Task: estimate the HSE06 result for BaBi2Al2O7 (space group R32, No. 155) ((0001) biaxial strain, ε = +0.75%).
Answer: computed E_gap 4.66 eV